Crystal; Space group; Functional; Net magnetic moment [μB per formula unit]
PbNb6S8 (lead niobium sulfide); P-3; GGA-PBEsol; 0.00